* Y₄GaN₂S (P6̄m2): DFT-r2SCAN nearest-neighbour bond length d(Y–N) 2.41 Å, nearest-neighbour bond length d(Y–S) 2.80 Å, nearest-neighbour bond length d(Y–Ga) 3.06 Å
* Eu₂SiS₄ (P2₁/m): DFT-r2SCAN nearest-neighbour bond length d(Si–S) 2.12 Å, nearest-neighbour bond length d(Eu–S) 2.92 Å
* Ba₃Sr₄In₄ (Immm): DFT-r2SCAN shortest In–In distance 2.82 Å, nearest-neighbour bond length d(Sr–In) 3.39 Å, nearest-neighbour bond length d(Ba–In) 3.74 Å
* RbUO₂(NO₃)₃ (R3̄c): DFT-r2SCAN nearest-neighbour bond length d(N–O) 1.21 Å, nearest-neighbour bond length d(U–O) 1.77 Å, nearest-neighbour bond length d(Rb–O) 2.95 Å
* FrPuO₄ (P4/mmm): r²SCAN+U nearest-neighbour bond length d(Pu–O) 1.80 Å, nearest-neighbour bond length d(Fr–O) 3.29 Å
* ordered Hf₁.₅Ti₀.₅Rh (P4/mmm): DFT-r2SCAN nearest-neighbour bond length d(Hf–Rh) 2.80 Å, nearest-neighbour bond length d(Hf–Ti) 2.93 Å
* UCoSi₂ (Cmcm): DFT-r2SCAN nearest-neighbour bond length d(Co–Si) 2.23 Å, nearest-neighbour bond length d(U–Si) 3.00 Å
* TiTeSe (P3m1): r²SCAN+rVV10 nearest-neighbour bond length d(Ti–Se) 2.53 Å, nearest-neighbour bond length d(Ti–Te) 2.78 Å
* K₂LiMgCl₅ (Cmc2₁): r²SCAN+rVV10 nearest-neighbour bond length d(Li–Cl) 2.25 Å, nearest-neighbour bond length d(Mg–Cl) 2.42 Å, nearest-neighbour bond length d(K–Cl) 3.02 Å
* Y4PdBi (P21/m): DFT-r2SCAN nearest-neighbour bond length d(Y–Pd) 2.73 Å, nearest-neighbour bond length d(Y–Bi) 3.17 Å
* W₃Mo₄Cr (P4/mmm): DFT-r2SCAN nearest-neighbour bond length d(Mo–Cr) 2.66 Å, nearest-neighbour bond length d(W–Mo) 2.72 Å
* Cs₄RbAu₂H (C2/m): DFT-r2SCAN nearest-neighbour bond length d(Cs–H) 3.14 Å, nearest-neighbour bond length d(Cs–Au) 3.60 Å, nearest-neighbour bond length d(Rb–Au) 3.75 Å
* ZrRhPtGa (I4̄m2): DFT-r2SCAN nearest-neighbour bond length d(Rh–Ga) 2.79 Å, nearest-neighbour bond length d(Zr–Pt) 2.79 Å, nearest-neighbour bond length d(Zr–Rh) 2.79 Å
* Pt₂Cu₂P (Ccc2): DFT-r2SCAN nearest-neighbour bond length d(Cu–P) 2.31 Å, nearest-neighbour bond length d(Pt–P) 2.33 Å
* PdCu3N (Pm-3m): DFT-r2SCAN nearest-neighbour bond length d(Cu–N) 1.92 Å, nearest-neighbour bond length d(Pd–Cu) 2.72 Å
* RaPdPoO₆ (P312): DFT-r2SCAN nearest-neighbour bond length d(Pd–O) 2.00 Å, nearest-neighbour bond length d(Po–O) 2.07 Å, nearest-neighbour bond length d(Ra–O) 2.76 Å
* Rb₂BaO₂ (P2₁/c): r²SCAN+rVV10 nearest-neighbour bond length d(Ba–O) 2.49 Å, nearest-neighbour bond length d(Rb–O) 2.76 Å
* SrCa6 (R-3): DFT-r2SCAN shortest Ca–Ca distance 3.83 Å, shortest Sr–Sr distance 3.88 Å
* C₉H₈N₂O₆ (P1̄): r²SCAN+rVV10 nearest-neighbour bond length d(H–O) 0.99 Å, nearest-neighbour bond length d(H–N) 1.02 Å, nearest-neighbour bond length d(C–H) 1.08 Å, nearest-neighbour bond length d(O–N) 1.22 Å, nearest-neighbour bond length d(C–O) 1.23 Å, shortest C–C distance 1.38 Å
* K₂B₂Se₇ (C2/c): r²SCAN+rVV10 nearest-neighbour bond length d(B–Se) 2.04 Å, nearest-neighbour bond length d(K–Se) 3.28 Å
* Ca₂Pt₇ (R3̄m): DFT-r2SCAN shortest Pt–Pt distance 2.66 Å, nearest-neighbour bond length d(Ca–Pt) 3.06 Å
* La₂CoPdO₆ (P2₁/c): r²SCAN+U nearest-neighbour bond length d(Pd–O) 2.02 Å, nearest-neighbour bond length d(Co–O) 2.05 Å, nearest-neighbour bond length d(La–O) 2.40 Å
* TiIr5Al4 (P4/mmm): DFT-r2SCAN nearest-neighbour bond length d(Ir–Al) 2.57 Å, nearest-neighbour bond length d(Ti–Ir) 2.74 Å
* Sr₂RhPt₃Sb₄ (P4̄m2): DFT-r2SCAN nearest-neighbour bond length d(Pt–Sb) 2.65 Å, nearest-neighbour bond length d(Rh–Sb) 2.67 Å, nearest-neighbour bond length d(Sr–Rh) 3.48 Å